DFT results

Within r²SCAN, orthorhombic La₃Pt₂Au₃ [Cmcm, orthorhombic] is found to have an interband imaginary permittivity ε″ at 3 eV of 12 and an interband imaginary permittivity ε″ at 5 eV of 7.4.
Within r²SCAN, ScNiZn3 [Pm-3m] is found to have an interband imaginary permittivity ε″ at 0.5 eV of 124, an interband imaginary permittivity ε″ at 0.75 eV of 51, an interband imaginary permittivity ε″ at 1 eV of 42, an interband imaginary permittivity ε″ at 1.25 eV of 38, an interband imaginary permittivity ε″ at 1.5 eV of 24 and an interband imaginary permittivity ε″ at 2 eV of 13.
Within r²SCAN, Ba2ZnIn3Al4 [P-4m2] is found to have an interband imaginary permittivity ε″ at 3 eV of 17 and an interband imaginary permittivity ε″ at 5 eV of 4.4.
Within r²SCAN, monoclinic NbV₄N₂ [C2/m, monoclinic] is found to have an interband imaginary permittivity ε″ at 3 eV of 20 and an interband imaginary permittivity ε″ at 5 eV of 9.2.
Within r²SCAN, tetragonal RhIrPt₆ [P4/mmm, tetragonal] is found to have an interband imaginary permittivity ε″ at 3 eV of 12 and an interband imaginary permittivity ε″ at 5 eV of 4.2.
Within r²SCAN+rVV10, hexagonal KZnBi [P6₃/mmc, hexagonal] is found to have an interband imaginary permittivity ε″ at 3 eV of 18 and an interband imaginary permittivity ε″ at 5 eV of 3.9.
Within r²SCAN, tetragonal KCoOsP₂ [I4̄m2, tetragonal] is found to have an interband imaginary permittivity ε″ at 3 eV of 7.5 and an interband imaginary permittivity ε″ at 5 eV of 4.3.
monoclinic La₃Mg₄Al₂ [C2/m, monoclinic] was studied in r²SCAN, where its interband imaginary permittivity ε″ at 0.5 eV equals 77, its interband imaginary permittivity ε″ at 0.75 eV equals 41, its interband imaginary permittivity ε″ at 1 eV equals 34, its interband imaginary permittivity ε″ at 1.25 eV equals 25, its interband imaginary permittivity ε″ at 1.5 eV equals 23 and its interband imaginary permittivity ε″ at 2 eV equals 22.
Within r²SCAN, tetragonal La₂Ru₅Ga₉ [I4/mmm, tetragonal] is found to have an interband imaginary permittivity ε″ at 3 eV of 14 and an interband imaginary permittivity ε″ at 5 eV of 12.
orthorhombic Ba₃Au₄Ga₄ [Immm, orthorhombic] was studied in r²SCAN, where its interband imaginary permittivity ε″ at 0.5 eV equals 65, its interband imaginary permittivity ε″ at 0.75 eV equals 52, its interband imaginary permittivity ε″ at 1 eV equals 35, its interband imaginary permittivity ε″ at 1.25 eV equals 30, its interband imaginary permittivity ε″ at 1.5 eV equals 22 and its interband imaginary permittivity ε″ at 2 eV equals 12.
orthorhombic La₂Ga₃Si [Pmm2, orthorhombic] was studied in r²SCAN, where its interband imaginary permittivity ε″ at 3 eV equals 17 and its interband imaginary permittivity ε″ at 5 eV equals 8.8.
orthorhombic MgZrPt [Pnma, orthorhombic] was studied in r²SCAN, where its interband imaginary permittivity ε″ at 3 eV equals 12 and its interband imaginary permittivity ε″ at 5 eV equals 9.2.
Within r²SCAN, rhombohedral La₂Ir₃Sn [R3̄m, rhombohedral] is found to have an interband imaginary permittivity ε″ at 0.5 eV of 82, an interband imaginary permittivity ε″ at 0.75 eV of 49, an interband imaginary permittivity ε″ at 1 eV of 30, an interband imaginary permittivity ε″ at 1.25 eV of 30, an interband imaginary permittivity ε″ at 1.5 eV of 27 and an interband imaginary permittivity ε″ at 2 eV of 21.
Y2Ir3GaSi4 [P-4m2] was studied in r²SCAN, where its interband imaginary permittivity ε″ at 3 eV equals 11 and its interband imaginary permittivity ε″ at 5 eV equals 8.4.
Within r²SCAN, orthorhombic HoAuAl [Pnma, orthorhombic] is found to have an interband imaginary permittivity ε″ at 3 eV of 8.9 and an interband imaginary permittivity ε″ at 5 eV of 8.5.
orthorhombic BaCu₅P₃ [Cmcm, orthorhombic] was studied in r²SCAN, where its interband imaginary permittivity ε″ at 0.5 eV equals 37, its interband imaginary permittivity ε″ at 0.75 eV equals 31, its interband imaginary permittivity ε″ at 1 eV equals 17, its interband imaginary permittivity ε″ at 1.25 eV equals 11, its interband imaginary permittivity ε″ at 1.5 eV equals 7.8 and its interband imaginary permittivity ε″ at 2 eV equals 9.5.
Within r²SCAN+rVV10, monoclinic NiRhTe₄ [P2/m, monoclinic] is found to have an interband imaginary permittivity ε″ at 0.5 eV of 56, an interband imaginary permittivity ε″ at 0.75 eV of 44, an interband imaginary permittivity ε″ at 1 eV of 35, an interband imaginary permittivity ε″ at 1.25 eV of 32, an interband imaginary permittivity ε″ at 1.5 eV of 30 and an interband imaginary permittivity ε″ at 2 eV of 23.
Within r²SCAN, tetragonal Nb₅Pd₄Pt [P4/mmm, tetragonal] is found to have an interband imaginary permittivity ε″ at 3 eV of 15 and an interband imaginary permittivity ε″ at 5 eV of 11.
Within r²SCAN, trigonal TiTa₄Nb [P3̄m1, trigonal] is found to have an interband imaginary permittivity ε″ at 0.5 eV of 129, an interband imaginary permittivity ε″ at 0.75 eV of 47, an interband imaginary permittivity ε″ at 1 eV of 25, an interband imaginary permittivity ε″ at 1.25 eV of 15, an interband imaginary permittivity ε″ at 1.5 eV of 11 and an interband imaginary permittivity ε″ at 2 eV of 7.6.
Within r²SCAN, rhombohedral ordered Ba₀.₇₅Sr₀.₂₅Pd₂ [R3m, rhombohedral] is found to have an interband imaginary permittivity ε″ at 0.5 eV of 15, an interband imaginary permittivity ε″ at 0.75 eV of 19, an interband imaginary permittivity ε″ at 1 eV of 17, an interband imaginary permittivity ε″ at 1.25 eV of 18, an interband imaginary permittivity ε″ at 1.5 eV of 23 and an interband imaginary permittivity ε″ at 2 eV of 23.
trigonal Mo₃CrGa₂C₂ [P3m1, trigonal] was studied in r²SCAN, where its interband imaginary permittivity ε″ at 3 eV equals 18 and its interband imaginary permittivity ε″ at 5 eV equals 11.
orthorhombic La₂Zn₃In₃ [Pmmm, orthorhombic] was studied in r²SCAN, where its interband imaginary permittivity ε″ at 3 eV equals 6.4 and its interband imaginary permittivity ε″ at 5 eV equals 7.6.
Within r²SCAN, orthorhombic Y₂PdSi [Amm2, orthorhombic] is found to have an interband imaginary permittivity ε″ at 0.5 eV of 32, an interband imaginary permittivity ε″ at 0.75 eV of 39, an interband imaginary permittivity ε″ at 1 eV of 32, an interband imaginary permittivity ε″ at 1.25 eV of 29, an interband imaginary permittivity ε″ at 1.5 eV of 20 and an interband imaginary permittivity ε″ at 2 eV of 18.
orthorhombic Ag₅AuGa₂ [Immm, orthorhombic] was studied in r²SCAN, where its interband imaginary permittivity ε″ at 3 eV equals 7.4 and its interband imaginary permittivity ε″ at 5 eV equals 4.0.